Simulation summary

Q: What does r2SCAN give for HfTiIr₂Au₂Ga₂ [P4̄m2]?
A: The unit cell volume (8 atoms) is 127.9 Å³.

Q: What does PBEsol give for In₂Tl₂Al₃Sb₇ [R3m]?
A: The volume of the unit cell (hexagonal axes, 42 atoms) is 1379 Å³.

Q: What does r2SCAN give for FeIr3Rh [Cm] (remark: not the ground state)?
A: The unit-cell volume (Z = 2) is 137.9 Å³ and the volume per atom is 13.79 Å³.

Task: estimate the LDA result for AgBiF4 [P4/mmm].
Answer: unit cell volume (6 atoms) 85.46 Å³

Q: What does r2SCANh give for La₁₇Bi₆ScO₃₆ [P1]?
A: The cell volume (Z = 1) is 1069 Å³ and the volume per atom is 17.81 Å³.

Q: What does PET-MAD-S 1.6 (machine-learned potential) give for CdHgZn₂Se₄ [Pm]?
A: The cell volume V is 207.2 Å³ and the number of formula units Z is 1.

Task: estimate the EAM (force field) result for TiCu₃ [P4/mmm] (remark: doubtful: it relaxed to a cell whose proportions differ from the given one's by over 8%).
Answer: unit-cell volume 53.82 Å³, number of formula units Z 1 and volume per atom 13.46 Å³

Q: What does HSEsol give for Ag₄MgSnTe₄ [R3̄m]?
A: The volume of the conventional unit cell (hexagonal axes, Z = 3) is 779.1 Å³.